Calculated properties

Fe3RuGa12 (space group Amm2, orthorhombic); PBEsol; volume of the conventional unit cell (32 atoms): 508.4 Å³
Mn(BF4)F (space group C2/c); r2SCAN+U; cell volume (28 atoms): 367.1 Å³; volume per atom: 13.11 Å³
SrCaAsI (space group R3m); r2SCAN+rVV10; unit cell volume (hexagonal axes): 394.6 Å³; number of formula units Z: 3; volume per atom: 32.88 Å³
Al4HfTiO10 (space group Amm2, orthorhombic); MACE-MPA-0 (machine-learned potential); unit cell volume: 347.8 Å³; number of atoms in the cell: 32; volume per atom: 10.87 Å³